Calculated properties

* Cs2TeSe4 [C2/m, #12]: r²SCAN+rVV10 calculated least direct gap 1.35 eV
* BaThS3 [Cmcm, #63]: HSE06 calculated least direct gap 2.98 eV, density 5.36 g/cm³, energy above competing phases 45 meV/atom
* LiYS2 [R-3m, #166]: HSE06 calculated least direct gap 4.01 eV
* LiMnScSe3 [P6322, #182]: r²SCAN+rVV10 calculated least direct gap 1.01 eV
* Lu2UO6 [Immm, #71]: HSE06 calculated least direct gap 2.92 eV
* PbF2 [P-62m]: HSE06 calculated least direct gap 4.39 eV; vs experiment: PbF2 (CaF2 type, Fm-3m): band gap 5.0 eV (approximate)
* MgCdB2O5 [Pc]: r²SCANh calculated least direct gap 4.58 eV, density 4.29 g/cm³, energy above competing phases 37 meV/atom
* Sr2LaF7 [P3m1]: HSE06 calculated least direct gap 8.55 eV, density 4.96 g/cm³